First-principles data

Q: What does GGA-PBEsol give for trigonal Sn2CuAg (space group P-3m1, no. 164)?
A: The enthalpy of formation is 0.0 eV atom⁻¹.

Q: What does r²SCAN+rVV10 give for monoclinic VSnF8 (space group C2/m, no. 12)?
A: The enthalpy of formation is -2.9 eV atom⁻¹.

Task: estimate the GGA-PBE result for orthorhombic CoNbB2 (space group Pnma, no. 62).
Answer: enthalpy of formation -0.6 eV atom⁻¹

Q: What does GGA-PBEsol give for AlB2-type TaB2 (space group P6/mmm)?
A: The enthalpy of formation is -0.7 eV atom⁻¹.
In the lab, TaB2 (P6/mmm) shows a formation enthalpy of -209.3 kJ/mol (hexagonal).

Q: What does r2SCAN meta-GGA give for tetragonal WGeSi (space group I4mm, no. 107)?
A: The enthalpy of formation is -0.1 eV atom⁻¹.

Task: estimate the r²SCAN+U result for tetragonal Fe5Na3O8 (space group P-4, no. 81).
Answer: enthalpy of formation -1.7 eV atom⁻¹

Task: estimate the GGA-PBE result for CsBaAs (space group P4/nmm).
Answer: enthalpy of formation -0.8 eV atom⁻¹

Task: estimate the GGA-PBE result for tetragonal MnCeGe (space group P4/nmm, no. 129).
Answer: enthalpy of formation -0.4 eV atom⁻¹

Task: estimate the PET-OMAD-S (machine-learned potential) result for hexagonal W2CSi (space group P-6m2, no. 187).
Answer: enthalpy of formation -0.1 eV atom⁻¹

Q: What does GGA-PBEsol give for rhombohedral Rb2O6IBr (space group R3m, no. 160)?
A: The enthalpy of formation is -0.9 eV atom⁻¹.

Task: estimate the r2SCAN meta-GGA result for hexagonal Cu3CaK2Sb3 (space group P6_3/mcm, no. 193).
Answer: enthalpy of formation -0.4 eV atom⁻¹

Q: What does r²SCAN+rVV10 give for hexagonal BiAuLa (space group P6_3/mmc, no. 194)?
A: The enthalpy of formation is -1.0 eV atom⁻¹.